r²SCAN gives Y4ZrP5 (space group I4/mmm) a resistivity times mean free path along worst axis of 49.1 ×10⁻¹⁶ Ω m².